DFT results

## orthorhombic CsH2AsO4 in Fdd2
DFT-r2SCAN results
remark: signs depend on the cell's orientation
piezoelectric modulus e15: 0.02 C/m²
piezoelectric modulus e24: 0.02 C/m²
piezoelectric modulus e31: 0.10 C/m²
piezoelectric modulus e32: 0.06 C/m²
piezoelectric modulus e33: -0.04 C/m²

## I4/mmm La2O2Te(101) on Pnma MoO3(100)
r²SCAN+rVV10 with HSE06 band edges results
hole barrier from La2O2Te into MoO3: 2.41 eV
electron barrier from MoO3 into La2O2Te: 1.82 eV

## monoclinic Tl3CdPu2S6 in C2/m
r²SCAN+rVV10 results
d_NN(Pu–S): 2.73 Å
d_NN(Cd–S): 2.74 Å
d_NN(Tl–S): 3.19 Å

## tetragonal Ca2Pd4CuSb3 in P-4m2, Sb-121 Moessbauer spectrometry
DFT-r2SCAN results
⟨δ⟩ relative to InSb: 1.58 mm/s

## triclinic KAgHg2Cl8 in P-1
r²SCAN+rVV10 results
E above hull: 54 meV atom⁻¹
E_coh per atom: 2.28 eV atom⁻¹
volumetric mass density: 4.06 g cm⁻³
energy of formation including the spin-orbit interaction: -0.936 eV atom⁻¹

## tetragonal Ba3SiO5 in I4/mcm, at T = 300 K
DFT-r2SCAN results
phonon thermal conductivity: 1.4 W m⁻¹ K⁻¹
isotope-pure lattice thermal conductivity (LTC): 1.4 W m⁻¹ K⁻¹
κ_lat (grain size 100 nm): 1.3 W m⁻¹ K⁻¹
lattice contribution to the thermal diffusivity: 0.72 mm²/s
isochoric heat capacity per unit volume: 2.00 MJ/(m³ K)

## monoclinic LiTi4VO8 in C2/m
r²SCAN+U results
remark: the magnetic order is undecided
highest magnetic moment on any atom: 2.13 μ_B
magnetic polarization J: 0.08 T
energy by which FM order is favored over the best competing order: -84 meV per magnetic atom

## monoclinic Cs4BeH6 in Cm
r²SCAN+rVV10 shifted to the HSE06 gap results
refractive index in the long-wavelength limit: 1.70
high-frequency dielectric constant: 2.90
real part of the complex refractive index at 589 nm: 1.75
optical anisotropy Δn in the long-wavelength limit: 0.014
Δn at 589 nm: 0.019
V_d: 20

## orthorhombic AgGaS2 in Pna21, Ag_Ga defect, defect formation energy minimized over growth conditions
r²SCAN with HSE06 band edges results
ΔH_f (E_F = E_VBM + E_g/2): 0.97 eV

## trigonal WMoSeS3 in P3m1, hole carriers
r²SCAN + SOC results
remark: The undoped crystal's own electrons and holes change the coefficient by 10 μV/K or more up to 10¹⁹ per cm³ at 900 K, and the second set's often at heavier doping and lower temperature too. Those values hang on the gap, and on giving electrons and holes the same relaxation time. r2SCAN usually makes a gap too narrow. HSE06 gives these bands a gap of 1.08 eV
Seebeck coefficient at 600 K and a carrier concentration of 1e+18 cm⁻³: 558 uV/K
Seebeck coefficient at 600 K and a carrier concentration of 1e+19 cm⁻³: 365 uV/K
Seebeck coefficient at 600 K and a carrier concentration of 1e+20 cm⁻³: 187 uV/K
Seebeck coefficient at 600 K and a carrier concentration of 1e+21 cm⁻³: 73 uV/K

## monoclinic Cs2PbZn2Se4 in C2/m
DFT-PBEsol results
E_f: -0.9 eV atom⁻¹

## Ba2ZrS4(001) grown on Ba2HfS4(001)
r²SCAN+rVV10 results
interfacial work of separation: 0.994 J/m^2
shortest interfacial contact distance: 3.06 Å
dipole potential step across the interface: 0.0939 eV

## tetragonal Ni12InSn3 in P4/mmm
r²SCAN + SOC results
spin magnetisation: 0.09 T

## Ag2In2GeSe6 in Cc
DFT-PBEsol results
E_f: -0.3 eV atom⁻¹

## cubic Yb6Cu23 in Fm-3m
DFT-r2SCAN results
stiffness coefficient c11: 125 GPa
stiffness coefficient c12: 81.4 GPa
stiffness coefficient c44: 56.4 GPa

## trigonal LiCu2Bi8Sb in P-3m1
r²SCAN+rVV10 results
total magnetic moment per atom: 0.0 Bohr magnetons per atom

## tetragonal La5Mg2Al in I4/mmm
DFT-r2SCAN results
(ρλ)_max (worst transport axis): 23.6 ×10⁻¹⁶ Ω m²

## rhombohedral Li4Ta3NbO12 in R3
DFT-r2SCAN results
E_f: -2.9 eV atom⁻¹

## orthorhombic HfNi2Si2 in Fmmm
LAK results
D(E) averaged from about 0.4 eV below to about 0.4 eV above E_F: 0.529 states/eV per atom

## triclinic PbMnNpO5 in P-1
r²SCAN+U shifted to the HSE06 gap results
calculated absorption threshold measured from the band-gap energy: 0.15 eV
lowest photon energy with direct absorption coefficient α_dir ≥ 10 μm⁻¹: 3.13 eV
α at 589 nm (direct transitions only): 0.00 per μm
maximum theoretical PV efficiency for a 0.5-micrometer-thick absorber (direct absorption only): 9.4 %

## orthorhombic C6H8NNaO5 in Ima2
r²SCAN+rVV10 shifted to the HSE06 gap results
calculated absorption threshold measured from the band-gap energy: 0.10 eV
lowest photon energy with direct absorption coefficient α_dir ≥ 10 μm⁻¹: 3.10 eV
α at 589 nm (direct transitions only): 0.00 per μm
maximum theoretical PV efficiency for a 0.5-micrometer-thick absorber (direct absorption only): 5.5 %

## triclinic BaV13O18 in P1
DFT-HSE06 results
calculated VBM–CBM gap: 1.4 eV

## NaZnBi in P4/nmm
DFT-r2SCAN results
total magnetic moment per atom: 0.0 Bohr magnetons per atom

## monoclinic SrLa3Fe4O12 in Pm
DFT-HSE06 results
max abs(m) in Fe atomic spheres: 3.86 μ_B